First-principles data

[r2SCAN meta-GGA] Bi4Co3MnO12 (space group P1): magnetic moment per formula unit = 0.21 μB
[DFT (PBEsol)] PdSbPo (space group R3): magnetic moment per formula unit = 0.00 μB
[r2SCAN meta-GGA] rosiaite-type lead metaantimonate: magnetic moment per formula unit = 0.00 μB
[r2SCAN+rVV10] Ag5S3 (space group C2) (remark: the magnetic order is undecided): magnetic moment per formula unit = 0.07 μB
[r2SCAN+rVV10] BaLa2O2N (space group P-3m1): magnetic moment per formula unit = 0.00 μB
[r2SCAN+U] Ca2NiIrO6 (space group C2/m): magnetic moment per formula unit = 0.00 μB
[r2SCAN meta-GGA] Y3Mg2In11Sn2N18 (space group P3): magnetic moment per formula unit = 0.00 μB
[r2SCAN+rVV10] La2PdS5 (space group P2_1): magnetic moment per formula unit = 0.00 μB